DFT results

HfNa₂Si₂O₇ (space group P1̄, #2), temperature: 300 by HSE06 => κ_L,c (300 K, BTE, HSE06) 2.16 W/(m·K)
Mg2ZnS3 (space group Cmc21), temperature: 300 by HSE06 => κ_L,c (300 K, BTE, HSE06) 15.88 W/(m·K)